Computed values

| Formula | Space group | Method | Result |
|---|---|---|---|
| Ti3PtN | R-3c | r²SCAN | unit cell volume (hexagonal axes) 408.6 Å³; number of formula units Z 6 |
| GaPt₂Mg | Fmmm, no. 69 | GGA-PBEsol | unit cell volume 236.6 Å³; number of formula units Z 4 |